Calculated properties

| Formula | Space group | Method | DFT-RPBE adsorption energy E_ads of Cl [eV] |
|---|---|---|---|
| Co₇Fe (111) surface | Fm3̄m | RPBE | -1.171 |